Calculated properties

| compound | space group | functional | remark | result |
|---|---|---|---|---|
| TlBiS2 (thallium bismuth disulfide) | P63/mmc, No. 194 | r2SCAN | - | formation energy with respect to competing phases -18 meV per atom |
| V12Cu3Ga4AlN4 | R3, No. 146 | r2SCAN | - | formation energy with respect to competing phases -26 meV per atom; density of states at the Fermi energy 0.43 per eV per atom |
| Ba3(O2)4 | C2/m, No. 12 | r2SCAN | - | formation energy with respect to competing phases 44 meV per atom |
| LiCu4Mg9BeAl5Te20 | I-4, No. 82 | r2SCAN+rVV10 | - | formation energy with respect to competing phases 25 meV per atom; cohesive energy 3.38 eV/atom |
| Cr2CAs | R-3m | r2SCAN | - | formation energy with respect to competing phases 112 meV per atom; density of states at the Fermi energy 0.29 per eV per atom |
| AgCuMgSiTe4 | Pc, No. 7 | r2SCAN+rVV10 | - | formation energy with respect to competing phases 36 meV per atom; cohesive energy 3.29 eV/atom |
| Y2Tl3 | P4/m, No. 83 | r2SCAN | with spin-orbit coupling | formation energy with respect to competing phases 36 meV per atom |
| Al2Ge2TeO10 | P42/mnm, No. 136 | r2SCAN+rVV10 | - | formation energy with respect to competing phases 22 meV per atom |
| NiAu2O2 | R-3m, No. 166 | r2SCAN | with spin-orbit coupling | formation energy with respect to competing phases 52 meV per atom |
| Cs5SnAs2P | P21/c, No. 14 | r2SCAN+rVV10 | - | formation energy with respect to competing phases 7 meV per atom |
| ZnIn2SnO6 | Ibca, No. 73 | r2SCAN+rVV10 | - | formation energy with respect to competing phases 32 meV per atom; cohesive energy 4.59 eV/atom |